Calculated properties

## PdAgC$_{4}$N$_{4}$ [Cmcm, no. 63]
DFT-LDA results
calculated E$_{gap}$: 0.00 eV